r2SCANh predicts that Hf2 K1 Na1 O5 (space group No. 63) has a net moment of 0.00 μB/formula unit.
r²SCAN gives H6 Li1 Na2 Pd1 (space group No. 225) a magnetic moment of 0.00 μB per formula unit.
r²SCAN gives Cs1 Na2 O4 Ta1 (space group No. 152) a total spin moment of 0.00 μB/formula unit.
HSE06 gives Lu1 Mn1 O1 Te2 (space group No. 12) (remark: another spin order may be lower) a magnetic moment of 4.12 μB/formula unit.
WC predicts that Co1 Ge1 In1 (space group No. 129) (remark: another spin order may be lower) has a magnetic moment per formula unit of 0.55 μB.
r²SCAN predicts that Ga2 Sr3 (space group No. 127) has a net moment of 0.4 μB/formula unit.
HISS predicts that Sr3ZrTiRuO9 (space group Amm2) (remark: another spin order may be lower) has a net magnetic moment per f.u. of 2.00 μB.
rev-vdW-DF2 predicts that Ge1 Li1 P1 (space group No. 160) has a total spin moment of 0.00 μB/formula unit.
r²SCAN predicts that Al5 Fe2 Ga3 (space group No. 59) has a net moment per formula unit of 0.00 μB.
GGA-PBEsol gives Cu1 Pt5 S8 (space group No. 216) a total moment μ_tot of 0.00 μB per formula unit.
r2SCANh predicts that ScBN2 (space group I-42d) has a total moment μ_tot of 0.00 μB per formula unit.
r²SCAN predicts that B1 Nb1 Ru1 (space group No. 189) (remark: the magnetic order is undecided) has a total moment μ_tot of 0.1 μB per formula unit.
HSE06 gives Sr2LaP2H (space group P-3m1) a total magnetic moment of 0.00 μB per formula unit.
r²SCAN predicts that C2S (space group No. 8) has a magnetic moment per formula unit of 0.00 μB.
r2SCAN+rVV10 predicts that Al2 Ga1 Mo1 Te6 (space group No. 5) has a magnetic moment of 0.00 μB/formula unit.
r²SCAN predicts that Au4 Mg1 Pd7 (space group No. 2) has a total spin moment of 0.00 μB/formula unit.
r²SCAN gives Be1 Pb1 Sc3 (space group No. 221) a total magnetic moment of 0.00 μB per formula unit.
LDA gives Co5 Zr1 (space group No. 191) a magnetic moment of 5.86 μB/formula unit.
GGA-PBE gives Eu1 K2 Se5 Si1 (space group No. 14) (remark: in its own antiferromagnetic order) a total spin moment of 0.00 μB per formula unit.
rev-vdW-DF2 predicts that Hf3 Li1 S6 (space group No. 164) has a net moment per formula unit of 0.00 μB.
r2SCAN+rVV10 gives Br2 Cs2 Ge1 I2 (space group No. 42) a total magnetic moment of 0.00 μB/formula unit.
HSE06 gives orthorhombic bismuth chromite a net magnetic moment of 0.00 μB/formula unit.
r²SCAN predicts that Al8 La1 Th3 (space group No. 59) (remark: the magnetic order is undecided) has a total moment μ_tot of 0.28 μB per formula unit.
vdW-DF gives Al1 Co8 Nb2 Ni1 (space group No. 156) (remark: another spin order may be lower) a total magnetic moment of 3.02 μB per formula unit.
r2SCAN+U predicts that O2 Ti3 (space group No. 12) has a magnetic moment of 0.00 μB/formula unit.
rVV10 gives Nb1 Se4 V1 (space group No. 6) (remark: another spin order may be lower) a net moment of 1.77 μB/formula unit.
r²SCAN predicts that Y2Ge3N4 (space group Pma2) has a total spin moment per formula unit of 0.00 μB.
rSCAN predicts that Cr3S4-type tricobalt tetraselenide (remark: other calculations of this phase find no net moment) has a net moment of 1.66 μB/formula unit.
r2SCAN+D3 predicts that xenotime-type lutetium orthophosphate has a magnetic moment per formula unit of 0.00 μB.
r²SCAN gives Ag1 In2 Li1 Se4 (space group No. 82) a magnetic moment of 0.00 μB/formula unit.
r2SCAN+rVV10 predicts that As3 Ga4 Sb1 (space group No. 215) has a net magnetic moment per f.u. of 0.00 μB.
r2SCAN+U predicts that Ga1 Mg1 O4 V1 (space group No. 91) has a total spin moment of 0.00 μB per formula unit.